Calculations on MnF3·3H2O (P21/c) with r2SCAN+U+rVV10 yield an absolute difference between majority- and minority-spin VBM energies of 1.52 eV and an E$_{CBM}$(opposite spin) − E$_{CBM}$ of 1.96 eV.

With optPBE-vdW, we obtain for Rh$_{6}$Cu$_{3}$SnSi$_{2}$ (Immm, no. 71) a calculated band gap of 0.00 eV.

Calculations on Pr$_{5}$Ta$_{2}$O$_{12}$ (C2/m, no. 12) with r2SCAN (remark: 4f levels left out) yield an energy above hull (E$_{hull}$) of 22 meV per atom, a mass density of 7.21 g/cm^3, a total magnetization excluding 4f moments of 0.00 μB per formula unit and an E$_{form}$ (SOC) of -3.465 eV/atom.

With r2SCAN, we obtain for ScBC (Immm) a spectral width of the indefinite-permittivity range of 0.00 eV and a mean interband ε″ (800–2500 nm) of 34.

Calculations on the 193Ir Mössbauer spectrum of La4IrGe2 (C2/m) with r2SCAN yield a δ$_{IS}$ (Ir, rel. to Ir metal) of 3.34 mm/s.

With r2SCAN, we obtain for BaAgPdF$_{6}$ (P1, no. 1) a splitting between the top valence band and the next same-spin band of 0.51 eV.

Calculations on Be at the B position in K$_{3}$B$_{6}$O$_{10}$Br (R3m, no. 160) (Wyck. 9b, frac. coords. 0.25 0.75 0.34) with r2SCAN with HSE06 band edges (remark: further charges may be stable) yield a (0/-) defect level above the top of the valence band of 1.99 eV and a (0/-) defect level below the bottom of the conduction band of 4.67 eV.

With r2SCAN, we obtain for CaZnSiO$_{4}$ (Cmcm, no. 63) a minimum Si–O interatomic distance of 1.63 Å, a minimum Zn–O interatomic distance of 1.94 Å and a minimum Ca–O interatomic distance of 2.32 Å.